First-principles data

trigonal Ga6La2Mg (P-3m1, trigonal) | r2SCAN | volume 21.2 Å³ per atom
CaMgZnF6 (P-31c), holes | HSE06 + spin-orbit coupling (remark: The holes are so heavy that they may hop rather than move in bands, which the calculation assumes) | Seebeck coefficient at 300 K (doping 1e+18 per cm³) 816 μV/K | Seebeck coefficient at 300 K (doping 1e+19 per cm³) 618 μV/K | Seebeck coefficient at 300 K (doping 1e+20 per cm³) 420 μV/K | Seebeck coefficient at 300 K (doping 1e+21 per cm³) 226 μV/K
LuAlO3 (Pnma), at 600 K | r2SCAN | frequency below which heat is carried in 100 nm grains (50%) 84 cm-1 | frequency below which heat is carried in 100 nm grains (90%) 457 cm-1
tetragonal BCa3N3 (P4/mmm, tetragonal), S replacing N, 1c site (0.5, 0.5, 0) | HSE06 | transition level above valence band (+1/0) 1.30 eV | transition level below conduction band (+1/0) 0.02 eV
rhombohedral Ba2HgNi (R3m, rhombohedral) | PET-OMat-S (machine-learned potential) | shear modulus (Hill average) 3.79 GPa | Young's modulus (Hill average) 10.68 GPa | elastic constant C11 35.49 GPa | elastic constant C12 23.27 GPa | elastic constant C13 9.77 GPa | elastic constant C33 24.71 GPa
I-4 Cu2ZnSnS4(100) on Cm AlGa3N4(010) [wurtzite (11-20)] | r2SCAN+rVV10 | work of separation 1.02 J/m² | shortest distance across 1.79 Å | interface dipole 0.69 eV
monoclinic AgAsMo2S3 (Pm, monoclinic) | r2SCAN+rVV10 | shear modulus 23 GPa | Young's modulus 60 GPa
trigonal HfSe2Te2Ti (P-3m1, trigonal), uniaxial [11-20] strain of +0.5% | r2SCAN+D3(BJ) | lattice constant a 3.752 Å | lattice constant c 12.73 Å | density 6.824 g/cm³ | mean distance to the nearest neighbour 2.719 Å | shortest distance from Hf to its first shell of neighbours 2.842 Å | longest distance from Hf to its first shell of neighbours 2.845 Å